DFT results

[PBEsol+DMFT] MnPt2Al (P4/mmm), (110) surface, 12.1 Å film (remark: not the ground state): maximum PM-phase persistent d-shell moment = 4.198 Bohr magnetons, largest instantaneous d-electron local moment = 4.263 Bohr magnetons